Computed values

formula, space group, theory, energy of formation [eV/atom]
PdGeAs2, P-3m1, r2SCAN+rVV10, 0.04